Calculated properties

## tetragonal F4 Hg1 Yb1 (space group P4/mmm, No. 123)
HSE06 results
maximum absolute site-projected moment within Yb spheres: 0.98 μ_B

## monoclinic Cs2 F12 Pb1 V3 (space group C2/m, No. 12)
HSE06 results
maximum absolute site-projected moment within V spheres: 2.18 μ_B